DFT results

ordered In0.8Al0.2P [Imm2], keeping the In4AlAs5 lattice | r2SCAN meta-GGA | average nearest-neighbor distance 2.562 Å | ⟨d_NN⟩ (P site, 4-fold coordination) 2.607 Å
Ag6SnSb [P-6m2] | r2SCAN meta-GGA (remark: doubtful: the k-mesh, or the interpolation on it, may be too coarse) | average nearest-neighbor distance 2.947 Å | cell parameter a 6.092 Å | lattice constant c 4.766 Å
MgCd3Hg2S6 [P3m1], +1.6% strain along the [11-20] axis, no transverse cell relaxation | HSE06 hybrid DFT | average nearest-neighbor distance 2.539 Å | shortest Mg–neighbor distance in the first coordination shell 2.466 Å | maximum first-shell bond length around magnesium 2.517 Å
RuSn [Pm-3m], keeping the RuAl lattice | r2SCAN meta-GGA | average nearest-neighbor distance 2.583 Å | ⟨d_NN⟩ (Sn site, 8-fold coordination) 2.583 Å
Co2Hf3Si4(110) slab [C2/m], 10.7 Å thick film | r2SCAN meta-GGA | average nearest-neighbor distance 2.359 Å | extent of the slab's atomic coordinates along the surface normal 9.429 Å | separation of the closest pair of atoms 2.160 Å
V3Mo2Cr4 [P-3m1], (10-10) surface, 3.6 Å film | r2SCAN meta-GGA | average nearest-neighbor distance 2.269 Å | extent of the slab's atomic coordinates along the surface normal 2.210 Å | separation of the closest pair of atoms 2.145 Å
ZnS [P3m1], +2.4% biaxial strain in (0001), no Poisson relaxation | r2SCAN meta-GGA | average nearest-neighbor distance 2.359 Å | shortest S–neighbor distance in the first coordination shell 2.357 Å | maximum first-shell bond length around sulfur 2.377 Å
NbMo2O8 [P-3m1], keeping the CrMo2O8 lattice | r²SCAN+rVV10 | average nearest-neighbor distance 1.776 Å | ⟨d_NN⟩ (Nb site, 6-fold coordination) 1.954 Å
InSbSiTe4, 2D form | DFT (PBEsol) | average nearest-neighbor distance 2.894 Å | thickness between the outermost atoms 10.38 Å | cell parameter a 4.190 Å | ⟨d_NN⟩ (Si site, 6-fold coordination) 2.878 Å
TaIrSi [F-43m], -4.5% strain along the [111] axis, no transverse cell relaxation | r2SCAN meta-GGA | average nearest-neighbor distance 2.479 Å | shortest Ta–neighbor distance in the first coordination shell 2.493 Å | maximum first-shell bond length around tantalum 2.538 Å
Pb3In2O5Se [P4/mmm], keeping the Ba3In2O5Se lattice | DFT (PBEsol) | average nearest-neighbor distance 2.413 Å | average distance from the Pb site to its first coordination shell 2.930 Å
BaMgAu(10-10) slab [P-62m], 7.0 Å thick film | r2SCAN meta-GGA | average nearest-neighbor distance 3.018 Å | extent of the slab's atomic coordinates along the surface normal 5.891 Å | separation of the closest pair of atoms 2.848 Å
ZrC2 [P6/mmm], keeping the ZrB2 lattice | r2SCAN meta-GGA | average nearest-neighbor distance 2.069 Å | ⟨d_NN⟩ (C site, 3-fold coordination) 1.829 Å
Ga4PAsSb2 [Pmm2], +1.5% uniaxial strain along [010], other dimensions held | HSE06 hybrid DFT | average nearest-neighbor distance 2.498 Å | shortest As–neighbor distance in the first coordination shell 2.499 Å | maximum first-shell bond length around arsenic 2.540 Å
Co2NiAl5(100) slab [I4mm], 7.9 Å thick film | r2SCAN meta-GGA | average nearest-neighbor distance 2.432 Å | extent of the slab's atomic coordinates along the surface normal 6.408 Å | separation of the closest pair of atoms 2.330 Å
Ba2In2O5 [P21/c], keeping the Ba2Bi2O5 lattice | HSE06 hybrid DFT | average nearest-neighbor distance 2.200 Å | ⟨d_NN⟩ (In site, 4-fold coordination) 2.155 Å
FePt2Ni(100) slab [I-4m2], 9.3 Å thick film | r2SCAN meta-GGA | average nearest-neighbor distance 2.564 Å | extent of the slab's atomic coordinates along the surface normal 7.500 Å | separation of the closest pair of atoms 2.499 Å
SnS2 [Fd-3m], +1.2% [001]/[110] shear strain | HSE06 hybrid DFT | average nearest-neighbor distance 2.563 Å | shortest S–neighbor distance in the first coordination shell 2.560 Å | maximum first-shell bond length around sulfur 2.570 Å
Zn3Ag [Cmmm], keeping the Cd3Ag lattice | r2SCAN meta-GGA | average nearest-neighbor distance 3.025 Å | ⟨d_NN⟩ (Zn site, 12-fold coordination) 3.047 Å
YSi2, film, in (110) orientation,, approx. thickness 8 Å, Lu instead of the outermost Y | DFT (PBEsol) | average nearest-neighbor distance 2.541 Å | thickness between the outermost atoms 6.971 Å | distance from a substituent to the closest unsubstituted atom of the slab 2.802 Å
SrGd2NiO5 [Immm], keeping the BaGd2NiO5 lattice | DFT (PBEsol) | average nearest-neighbor distance 2.202 Å | ⟨d_NN⟩ (Sr site, 10-fold coordination) 2.885 Å
NaTbO2 [I41/amd], +1% biaxial strain in the (001) plane, other dimensions held | DFT (PBEsol) | average nearest-neighbor distance 2.295 Å | shortest Na–neighbor distance in the first coordination shell 2.342 Å | maximum first-shell bond length around sodium 2.342 Å
SnGe4Se5 [C2/m], +1% uniaxial strain along [100], other dimensions held | r2SCAN meta-GGA | average nearest-neighbor distance 2.762 Å | shortest Se–neighbor distance in the first coordination shell 2.703 Å | maximum first-shell bond length around selenium 2.968 Å
CuZr [Pm-3m], +4.5% strain along the [111] axis, no transverse cell relaxation | DFT (PBEsol) | average nearest-neighbor distance 2.809 Å | shortest Cu–neighbor distance in the first coordination shell 2.809 Å | maximum first-shell bond length around copper 2.920 Å
BaTiO3 [Amm2], +1.12% [100]/[001] shear strain | r2SCAN meta-GGA | average nearest-neighbor distance 2.051 Å | shortest Ba–neighbor distance in the first coordination shell 2.771 Å | maximum first-shell bond length around barium 2.979 Å
MgHg2Zn2Te5 [I-4m2], (100) surface, 8.9 Å film | HSE06 hybrid DFT | average nearest-neighbor distance 2.686 Å | extent of the slab's atomic coordinates along the surface normal 7.391 Å | separation of the closest pair of atoms 2.609 Å
Fe4Ni(0001) slab [R-3m], 10.0 Å thick film | r2SCAN meta-GGA | average nearest-neighbor distance 2.521 Å | extent of the slab's atomic coordinates along the surface normal 8.218 Å | separation of the closest pair of atoms 2.496 Å
Nb2WTiC4(11-20) slab [R3m], 4.6 Å thick film | r2SCAN meta-GGA | average nearest-neighbor distance 2.113 Å | extent of the slab's atomic coordinates along the surface normal 3.232 Å | separation of the closest pair of atoms 2.042 Å
In2PbZrO6 [R3], on the lattice of Sc2PbZrO6 | r2SCAN meta-GGA | average nearest-neighbor distance 2.112 Å | ⟨d_NN⟩ (In site, 6-fold coordination) 2.159 Å
ZrMoSe4 [Cm], on the lattice of TiMoSe4 | r²SCAN+D3(BJ) | average nearest-neighbor distance 2.553 Å | ⟨d_NN⟩ (Zr site, 6-fold coordination) 2.639 Å
MgAl2TiO6 [R3], -3.6% strain along the [0001] axis, no transverse cell relaxation | HSE06 hybrid DFT | average nearest-neighbor distance 1.867 Å | shortest Ti–neighbor distance in the first coordination shell 1.886 Å | maximum first-shell bond length around titanium 2.018 Å
Sn4AtI7 [Cm], keeping the Pb4AtI7 lattice | r²SCAN+rVV10 | average nearest-neighbor distance 3.205 Å | ⟨d_NN⟩ (Sn site, 6-fold coordination) 3.213 Å